DFT results

Calculations on OsSi (space group Pm-3m) with GGA-PBEsol yield a unit cell volume (2 atoms) of 25.39 Å³. Calculations on δ′-NbN (space group P63/mmc) with GGA-PBEsol yield a unit cell volume (Z = 2) of 41.75 Å³. With r²SCAN+U, we obtain for Cs<sub>3</sub>Fe<sub>2</sub>Cl<sub>9</sub> (space group P-3m1) a unit cell volume of 401.5 Å³ and a number of formula units Z of 1. Calculations on La<sub>4</sub>Au<sub>3</sub>Ga (space group Pmm2) with mBEEF yield a unit cell volume of 218.2 Å³ and a number of formula units Z of 1. Calculations on MnRu3Ge8 (space group P4/mmm) with r²SCAN yield a unit cell volume (Z = 1) of 194.8 Å³ and a volume per atom of 16.23 Å³. With HSE06, we obtain for LaAgGa2Al (space group I-4m2) a unit cell volume of 205.9 Å³ and a number of formula units Z of 2. With r²SCAN, we obtain for Mg<sub>2</sub>Zn<sub>3</sub>Se<sub>2</sub>Te<sub>3</sub> (space group R3m) a unit cell volume (hexagonal axes) of 838.1 Å³ and a number of formula units Z of 3. Calculations on palladium (Pd) with r²SCAN yield a unit cell volume (4 atoms) of 60.04 Å³. Calculations on CaCu<sub>3</sub>B (space group P-6m2) with vdW-DF-C09 yield a unit cell volume of 69.12 Å³ and a number of formula units Z of 1. With SCAN, we obtain for Ag<sub>4</sub>SiCSe<sub>6</sub> (space group Pm) a unit cell volume of 280.2 Å³ and a number of atoms in the cell of 12. With r²SCAN, we obtain for Ba<sub>2</sub>CuZn (space group P6<sub>3</sub>/mmc) a unit cell volume (Z = 2) of 301.6 Å³. With GGA-PBEsol, we obtain for NaInSe<sub>2</sub> (space group C2) a unit cell volume (8 atoms) of 208.0 Å³. With r²SCAN+rVV10, we obtain for C<sub>18</sub>H<sub>26</sub>CuN<sub>4</sub>O<sub>8</sub>S<sub>2</sub> (space group P-1) a unit cell volume of 523.9 Å³, a number of atoms in the cell of 59 and a volume per atom of 8.880 Å³. Calculations on Ca<sub>2</sub>MnO<sub>3</sub> (space group Immm) with GGA-PBEsol yield a unit cell volume (12 atoms) of 147.1 Å³. Calculations on BeMg3S2Se2 (space group R3m) with PET-OMAD-S (machine-learned potential) yield a unit cell volume (hexagonal axes, Z = 3) of 527.4 Å³. With PW91, we obtain for In<sub>4</sub>As<sub>3</sub>P (space group P-43m) a unit cell volume of 228.7 Å³, a number of atoms in the cell of 8 and a volume per atom of 28.58 Å³.